Calculated properties

Compound, Space group, Functional, Calculated density [g/cm³], Decomposition energy (negative if stable) [meV/atom], Atomisation energy per atom [eV per atom], N(E_F) [per eV per atom]
rhombohedral U2ZrB4H2, R-3m, PBE, 10.77, 52, 5.93, 0.60